Calculated properties

[r2SCAN+U] Cu3NiO(PO4)2 [P2_1/c], neutral vacancy on the nickel sublattice (V_Ni), μ_Ni at the Ni-rich limit: total magnetic moment change ΔM = 2 μ_B
[r2SCAN+U] orthorhombic yttrium orthoferrite [Pnma], neutral vacancy on the yttrium sublattice (V_Y), μ_Y at the Y-rich limit: total magnetic moment change ΔM = 1 μ_B
[r2SCAN+U] trirutile iron tellurate, neutral vacancy on the iron sublattice (V_Fe), μ_Fe at the Fe-rich limit: total magnetic moment change ΔM = 4 μ_B
[r2SCAN] OsSbSe [P2_1/c], neutral vacancy on the selenium sublattice (V_Se), μ_Se at the Se-rich limit: total magnetic moment change ΔM = 0.0 μ_B